First-principles data

VPd2Cd (Cmmm)
functional: PBEsol
cell volume V: 120.2 Å³
number of formula units Z: 2